Calculated properties

| compound | space group | method | result |
|---|---|---|---|
| BiPb2Sr | P4/mmm | r2SCAN+rVV10 | unit-cell volume (Z = 1) 125.1 Å³ |
| RuBaK2O4 | I-4m2 | DFT-r2SCAN | volume of the conventional unit cell (Z = 2) 278.7 Å³ |
| AlCs2Cl5 | I4mm | PET-OMAD-S (machine-learned potential) | cell volume V (16 atoms) 529.8 Å³ |
| HgLi2SiSe4 | I-42m | r2SCAN+D3(BJ)-ATM | unit cell volume 376.9 Å³; number of atoms in the cell 16 |
| MnNi2O4 | Cmmm | DFT-r2SCAN | unit-cell volume 140.1 Å³; number of atoms in the cell 14 |
| Zn3HgMgS5 | R3m | DFT-HSE06 | cell volume (hexagonal axes) 649.4 Å³; number of formula units Z 3 |
| BaVF5 | P212121 | r2SCAN+U | unit cell volume 401.8 Å³; number of formula units Z 4; volume per atom 14.35 Å³ |
| Nb2Rb3AsSe11 | Cc | DFT-HSE06 | unit cell volume 2131 Å³; number of atoms in the cell 68 |
| HfGeO4 | Cmmm | MACE-MPA-0 (machine-learned potential) | cell volume 134.3 Å³; number of formula units Z 2; volume per atom 11.20 Å³ |
| HfFe6Si6 | P6/mmm | DFT-r2SCAN | conventional cell volume 162.5 Å³; number of formula units Z 1 |
| CuMn2CrN | P-4m2 | DFT-r2SCAN | conventional cell volume (5 atoms) 60.60 Å³ |
| WO3 | Pm-3m | DFT-PBEsol | volume of the unit cell 55.19 Å³; number of formula units Z 1 |
| Zn5Ga4Al | P4/mmm | DFT-r2SCAN | unit cell volume 157.5 Å³; number of formula units Z 1 |
| TlNaAg2Se2 | P-3m1 | PET-MAD-S 1.6 (machine-learned potential) | unit cell volume (6 atoms) 146.8 Å³; volume per atom 24.47 Å³ |
| alpha-LiBO2 | - | DFT-PBEsol | volume of the conventional unit cell (Z = 4) 149.9 Å³ |
| Au2Nb | I4/mmm | DFT-PBEsol | volume of the conventional unit cell (Z = 2) 102.4 Å³ |
| CsSbSe2 | R3m | DFT-PBEsol | unit-cell volume (hexagonal axes, 12 atoms) 378.8 Å³ |
| BiSn3Cs3 | P6_3 | r2SCAN+rVV10 | volume of the unit cell 759.4 Å³; number of atoms in the cell 14 |
| hexagonal Sc3In | P63/mmc | DFT-r2SCAN | cell volume (Z = 2) 185.1 Å³ |
| AlLa4SiNO8 | P2_1/c | DFT-r2SCAN | unit cell volume 939.4 Å³; number of atoms in the cell 60 |
| InAuDy | P-62m | DFT-r2SCAN | unit cell volume 203.9 Å³; number of formula units Z 3; volume per atom 22.66 Å³ |
| VCl5 | C2/m | r2SCAN+D4 | volume of the unit cell (Z = 4) 584.6 Å³ |
| Sn3GeTe4 | P2/c | SCAN+rVV10 | unit cell volume 483.4 Å³; number of atoms in the cell 16; volume per atom 30.21 Å³ |
| PdZrSi | Pnma | DFT-HSE06 | volume of the unit cell 195.6 Å³; number of atoms in the cell 12 |
| Sc3PdGaSn | I4/mmm | OFR2 | unit cell volume 468.0 Å³; number of atoms in the cell 24; volume per atom 19.50 Å³ |
| FeB-type TiSi | Pnma | DFT-r2SCAN | cell volume (Z = 4) 117.9 Å³ |
| Pd2Ti4Si3Ge | Amm2 | PET-OMAD-S (machine-learned potential) | volume of the unit cell 294.3 Å³; number of formula units Z 2 |
| Al4PdCu3Zr4 | P2/m | DFT-PBEsol | unit cell volume (12 atoms) 193.2 Å³ |
| GaInSb2 | P3m1 | WC | unit cell volume 128.6 Å³; number of formula units Z 1 |
| Y6ScS8 | Fm-3m | r2SCAN+rVV10 | cell volume 1312 Å³; number of formula units Z 4 |
| YPt2 | Fd-3m | SevenNet-0 (machine-learned potential) | volume of the conventional unit cell (Z = 8) 457.6 Å³ |
| Mo3Ti | Cmmm | DFT-PBEsol | cell volume 123.0 Å³; number of formula units Z 2; volume per atom 15.38 Å³ |